Simulation summary

compound  symmetry  theory  remark  result
Y3Al3Si2B  P-62m  r2SCAN  -  volume of the conventional unit cell 165.4 Å³; number of formula units Z 1; volume per atom 18.38 Å³
MgSn3O4  Pmm2  rVV10  -  cell volume V (8 atoms) 147.9 Å³
AlCu  P-6m2  PBE  -  cell volume (Z = 1) 27.54 Å³
PdAuSb4  P4/mmm  r2SCAN  -  volume of the unit cell 151.4 Å³; number of formula units Z 1
Li2SiP2  I-42d  r2SCAN  -  cell volume V (20 atoms) 352.4 Å³
PrTeF  P4/nmm  SevenNet-l3i5 (machine-learned potential)  -  cell volume (6 atoms) 138.6 Å³
HfCoNiZn  F-43m  PET-OMat-S (machine-learned potential)  -  unit-cell volume (Z = 4) 220.0 Å³
ordered Ba0.5Sr0.5TiO3  Fm-3m  SevenNet-l3i5+D3(BJ) (machine-learned potential)  -  unit cell volume (40 atoms) 498.4 Å³
Ti4AlSiC2  P-6m2  PBEsol  -  cell volume V (8 atoms) 104.8 Å³
V(SeO3)2  P21/c  r2SCAN+U  -  volume of the unit cell (Z = 2) 270.2 Å³
Cs3RbLi2In2Br12  R3m  PBEsol  -  unit cell volume (hexagonal axes) 1908 Å³; number of formula units Z 3
TmRuGe  Pnma  r2SCAN  -  volume of the conventional unit cell (Z = 4) 216.1 Å³; volume per atom 18.01 Å³
Mn2Au  I4/mmm  MACE-MPA-0 (machine-learned potential)  not the ground state  unit cell volume (Z = 2) 91.43 Å³
LaZnGa3  I-4m2  r2SCAN  -  conventional cell volume 198.1 Å³; number of formula units Z 2
ReTiMo2Te8  Pmm2  rVV10  -  unit cell volume (Z = 1) 321.5 Å³
InBiSb6Te12  Pm  rev-vdW-DF2  -  unit cell volume (20 atoms) 656.1 Å³; volume per atom 32.81 Å³